Calculated properties

B2 thallium chloride
functional: MS2
volume of the conventional unit cell: 54.86 Å³
number of formula units Z: 1
volume per atom: 27.43 Å³

cubic TaRhAgCu in #216
functional: AM05
volume of the conventional unit cell (16 atoms): 236.6 Å³

monoclinic BiSbSTe$_2$ in #12
functional: DFT (LDA)
volume of the conventional unit cell (20 atoms): 593.9 Å³

NbO2Cl in P21/m
functional: HSE06+D3
volume of the conventional unit cell (Z = 2): 143.0 Å³
volume per atom: 17.87 Å³

HgCd3S2Se2 in R3m
functional: DFT-HSE06
volume of the conventional unit cell (hexagonal axes): 656.7 Å³
number of formula units Z: 3

tetragonal Ba$_2$TeF$_2$ in #139
functional: r2SCANh
volume of the conventional unit cell (10 atoms): 268.5 Å³

tetragonal RuSiO$_5$ in #129
functional: r2SCAN+rVV10
volume of the conventional unit cell: 155.4 Å³
number of atoms in the cell: 14

Ta49Si15 in P1
functional: DFT-r2SCAN
volume of the conventional unit cell: 1083 Å³
number of atoms in the cell: 64

tetragonal InAlBi$_2$ in #122
functional: r2SCAN+SOC
volume of the conventional unit cell (16 atoms): 567.3 Å³

tetragonal Sc$_3$InAlN$_5$ in #107
functional: DFT (LDA)
volume of the conventional unit cell: 214.3 Å³
number of atoms in the cell: 20

Mo6PtAl in Pm-3
functional: PET-OMat-S (machine-learned potential)
volume of the conventional unit cell: 124.3 Å³
number of atoms in the cell: 8
volume per atom: 15.53 Å³

orthorhombic KCd$_2$ in #74
functional: DFT-r2SCAN
volume of the conventional unit cell (12 atoms): 373.9 Å³

tetragonal CsTi$_2$OSe$_2$ in #123
functional: DFT-r2SCAN
volume of the conventional unit cell: 134.7 Å³
number of atoms in the cell: 6

tetragonal V$_2$Ru$_3$ in #139
functional: MACE-MPA-0 (machine-learned potential)
volume of the conventional unit cell: 138.5 Å³
number of formula units Z: 2

triclinic Sn$_8$Se$_7$S in #1
functional: rev-vdW-DF2
volume of the conventional unit cell: 428.9 Å³
number of formula units Z: 1

rhombohedral Mg$_3$ZnS$_4$ in #166
functional: DFT-PBEsol
volume of the conventional unit cell (hexagonal axes): 407.3 Å³
number of atoms in the cell: 24

trigonal Te in P3121
functional: PET-OMAD-S (machine-learned potential)
volume of the conventional unit cell (3 atoms): 95.48 Å³

orthorhombic W$_4$NbC$_5$ in #38
functional: DFT-HSE06
volume of the conventional unit cell (20 atoms): 209.7 Å³

orthorhombic Ba$_2$CoFeO$_5$ in #28
functional: DFT-r2SCAN
volume of the conventional unit cell: 258.5 Å³
number of atoms in the cell: 18

Sr3O2F2 in R-3m
functional: DFT-r2SCAN
volume of the conventional unit cell (hexagonal axes, Z = 3): 351.8 Å³

InGaAl2P4 in Amm2
functional: DFT-r2SCAN
volume of the conventional unit cell (16 atoms): 346.3 Å³

C15 CaPt2 in Fd-3m
functional: DFT-r2SCAN
volume of the conventional unit cell (Z = 8): 447.4 Å³
volume per atom: 18.64 Å³

ilmenite-type ZnSnO3 in R-3
functional: rigid-ion Morse (force field)
volume of the conventional unit cell (hexagonal axes): 336.6 Å³
number of atoms in the cell: 30

tetragonal AgCu$_2$In in #123
functional: DFT-PBE
volume of the conventional unit cell (4 atoms): 63.68 Å³

W3MoS5Se3 in P3m1
functional: GFN1-xTB (tight binding)
remark: doubtful: it relaxed to a cell whose proportions differ from the given one's by over 8%
volume of the conventional unit cell: 214.1 Å³
number of formula units Z: 1

monoclinic GeO$_2$ (germanium dioxide) in #12
functional: DFT-PBEsol
volume of the conventional unit cell: 178.1 Å³
number of atoms in the cell: 18

Ba3In2Sn3 in Cmcm
functional: DFT-r2SCAN
volume of the conventional unit cell: 1123 Å³
number of formula units Z: 4

Li4O3 in R3m
functional: DFT-r2SCAN
volume of the conventional unit cell (hexagonal axes, Z = 33): 1871 Å³

monoclinic GaB$_3$P$_4$ in #8
functional: PET-OMAD-S (machine-learned potential)
volume of the conventional unit cell: 215.3 Å³
number of atoms in the cell: 16

cubic MnMg$_2$In in #225
functional: DFT (LDA)
volume of the conventional unit cell: 306.2 Å³
number of formula units Z: 4

tetragonal RhPdZnAl in #99
functional: DFT-PBEsol
volume of the conventional unit cell: 53.80 Å³
number of atoms in the cell: 4

tetragonal BeZn$_3$Te$_4$ in #115
functional: SevenNet-l3i5 (machine-learned potential)
volume of the conventional unit cell: 223.8 Å³
number of atoms in the cell: 8